[r2SCAN meta-GGA] rammelsbergite (NiAs2) [Pnnm]: unscreened plasma frequency = 4.1 eV, ⟨v_F²⟩^(1/2) = 0.50 ×10⁶ m/s, logarithmic average phonon frequency ω_log = 19 meV, ħω̄_2 = 23 meV, Eliashberg function moment 2∫ω α²F(ω) dω = 120 meV², λ-weighted median phonon energy = 20 meV
[r2SCAN meta-GGA] monoclinic TmRuF7 [P21/m]: V/N = 14.1 Å³ per atom